Calculated properties

monoclinic Ga₂AlPAs₂ in Pm was studied in r2SCAN, where its conventional cell volume equals 263.4 Å³ and its number of formula units Z equals 2.
Within PBE, cubic YMo₂ in Fd3̄m is found to have a volume of the unit cell of 476.9 Å³ and a number of atoms in the cell of 24.
rhombohedral In₂Ta₂NbS₆ in R32 was studied in r2SCAN, where its volume of the conventional unit cell (hexagonal axes) equals 741.8 Å³, its number of atoms in the cell equals 33 and its volume per atom equals 22.48 Å³.
orthorhombic V₄CrMo₃ in Fmmm was studied in SevenNet-0 (machine-learned potential) (remark: doubtful: it relaxed to a cell whose proportions differ from the given one's by over 8%), where its volume of the unit cell equals 454.1 Å³ and its number of formula units Z equals 4.
Al4C2Ge in R3m was studied in PBE, where its cell volume (hexagonal axes, 21 atoms) equals 306.5 Å³ and its volume per atom equals 14.60 Å³.
hexagonal BaCdPb in P6₃/mmc was studied in PET-OMAD-S (machine-learned potential) (remark: doubtful: it relaxed to a cell whose proportions differ from the given one's by over 8%), where its volume of the conventional unit cell equals 200.4 Å³ and its number of atoms in the cell equals 6.
tetragonal HfPt in P4/nmm was studied in SOGGA, where its cell volume V equals 72.42 Å³, its number of atoms in the cell equals 4 and its volume per atom equals 18.11 Å³.
tetragonal strontium zinc oxide in P4/mmm was studied in MACE-MPA-0 (machine-learned potential), where its cell volume equals 56.92 Å³ and its number of formula units Z equals 1.